Computed values

LaGaO₃/La₀.₅Y₀.₅Al₀.₇₅Lu₀.₂₅O₃ heterojunction, (001) orientation, at the in-plane lattice constant of La₀.₅Y₀.₅Al₀.₇₅Lu₀.₂₅O₃ / a dielectric-dependent hybrid + spin-orbit coupling (remark: this method failed a lab check: barrier for electrons) / electron barrier from the first layer into the second: 1.09 eV
Bi₂SbTe (R3̄m, rhombohedral) / r2SCAN+rVV10 / bulk modulus: 57 GPa
IrAs₃ (Im3̄, cubic) / r2SCAN / highest polar longitudinal frequency: 289 cm-1
ScSbS₃(112̄0) surface (R3c, rhombohedral) / r2SCAN / surface ionization energy: 6.62 eV
BaInF₆ (P2/c, monoclinic) / r2SCAN shifted to the HSE06 gap / refractive index at 589 nm (at 42° from c): 1.52 / refractive index at 589 nm (along b): 1.55 / refractive index at 589 nm (at 34° from a): 1.92
C11b Zr₂Cu / r2SCAN / density: 7.05 g/cm³ / energy above competing phases: -25 meV/atom / cohesive energy: 5.22 eV/atom / states at Fermi level: 0.53 per eV per atom
KYMnS₃ (Cmcm, orthorhombic) / HSE06 / calculated least direct gap: 3.15 eV
Zr2OsPtSb2 (I-42d) / r2SCAN shifted to the HSE06 gap / calculated onset above band gap: 0.39 eV / onset of direct absorption at 10 per μm: 2.30 eV / direct absorption at 589 nm: 0.40 per μm / efficiency of an ideal solar cell 0.5 μm thick by direct absorption: 16.2 %
RhCuAuZn (Pmmm) / r2SCAN / calculated band gap with spin-orbit coupling: 0.00 eV
Ti2SnO6 (P42/mnm) / r2SCAN / density: 5.22 g/cm³ / energy above competing phases: 39 meV/atom / cohesive energy: 6.10 eV/atom
Y₉Sb₇O₂₄ (R3, rhombohedral) / HSE06 / calculated band gap: 4.06 eV
Ag₂Cu₃Cl₈ (P1̄, triclinic) / r2SCAN / distance to the next valence band of its spin: 0.13 eV
Sr₂ZrIrO₆ (I4/m, tetragonal) / r2SCAN / density: 7.06 g/cm³
La₃Cu₂Zn₄ (C2/m, monoclinic) / r2SCAN / elastic constant (C11): 93.2 GPa / elastic constant (C12): 52.7 GPa / elastic constant (C13): 47.1 GPa / elastic constant (C22): 99.9 GPa / elastic constant (C23): 49.3 GPa / elastic constant (C33): 77.3 GPa
YbYO₄ (Cm, monoclinic) / PBEsol / density: 7.368 g/cm³ / mean distance to the nearest neighbour: 1.965 Å / lattice constant a: 6.709 Å / lattice constant b: 3.643 Å / lattice constant c: 6.045 Å / β of the conventional cell: 96.13 °
CoAl2 (Fddd) / PBEsol+DMFT / largest lasting moment of a d shell in the paramagnet: 0.151 μB / largest instantaneous moment of a d shell: 1.321 μB / mass enhancement of the quasiparticles: 1.250
PoO₂ (Fm3̄m, cubic) / r2SCAN / energy above hull: 73 meV/atom / cohesive energy: 3.63 eV/atom / density: 9.87 g/cm³ / formation energy with spin-orbit coupling: -0.777 eV/atom [measured: density = 8.96 g/cm³, formation enthalpy = -60 kcal/mol (298 K)]
Rb3Mo2Cl9 (P63/mmc) / r2SCAN+U+rVV10 shifted to the HSE06 gap / refractive index at long wavelengths: 1.85 / electronic permittivity: 3.42 / refractive index at 589 nm: 1.90 / birefringence at long wavelengths: 0.029 / birefringence at 589 nm: 0.037 / Abbe number: 24
Ca3Y4S8 (C2/m) / HSE06 / calculated band gap: 0.00 eV
ZrTiNb (P3m1) / r2SCAN / bulk modulus: 112 GPa
SrCu (R3̄m, rhombohedral), uniaxial strain ε = -3% along [0001] / r2SCAN / lowest optical phonon at the zone centre (negative if imaginary): 71.20 cm⁻¹
Br (I4/mmm, tetragonal) / r2SCAN+D3(BJ) / calculated band gap: 0.00 eV
Ba5InSe6 (C2/m) / r2SCAN+rVV10 / electron density of states mass: 4.4 m_e / effective density of conduction states at 300 K: 2.3e+20 per cm³ / distance to the next conduction band of its spin: 1.02 eV / hole mass: 9.5 m_e / hole density of states mass: 11 m_e / effective density of valence states at 300 K: 9.3e+20 per cm³
Ti₂CrNiIr₂Ga₂ (P4̄m2, tetragonal) / r2SCAN / site moments (Ti): -0.28 μB / site moments (Cr): 2.32 μB / site moments (Ni): -0.60 μB / site moments (Ga): -0.04 μB
ZrV₂S₄Se₂ (P3̄m1, trigonal) / r2SCAN+rVV10 / net moment: 0.23 μB per atom
BaCa₂Ga₂Ge₂ (Immm, orthorhombic) / r2SCAN / absorption of a small sphere in water (400 to 700 nm): 12 μm²/μm³ / absorption of a small sphere in water (700 to 1350 nm): 4.9 μm²/μm³
Gd2S3-type Sc₂O₃, p-type carriers / r2SCAN + spin-orbit coupling / highest power factor over relaxation time (300 K): 24 ×10¹⁰ W/(m K² s) / highest power factor over relaxation time (600 K): 34 ×10¹⁰ W/(m K² s)
U₃Co₂Si₇ (Cmmm, orthorhombic) / r2SCAN / largest atomic moment: 2.16 μB / magnetisation: 0.00 T / size of the spin polarisation at Fermi level: 0.00 % / lead of parallel spins over the best other order: -47 meV per magnetic atom
PaFeH₆ (R3̄m, rhombohedral) / r2SCAN / nearest neighbours (Fe–H): 1.55 Å / nearest neighbours (Pa–H): 2.38 Å
Ag₃Cr₃TiS₈ (Cm, monoclinic) / r2SCAN / electrons per atom (filled shells, S 3p): 4.7 / band centre from the valence band top (filled shells, S 3p): -3.20 eV
YMgSn (Pnma) / r2SCAN / mean Bader basin volume (Y): 19.2 Å³ / mean Bader basin volume (Mg): 8.2 Å³ / mean Bader basin volume (Sn): 48.8 Å³
L12 PtCu₃, +3% [110] uniaxial strain, lateral dimensions fixed / PBEsol / lowest optical phonon at the zone centre (negative if imaginary): 130.7 cm⁻¹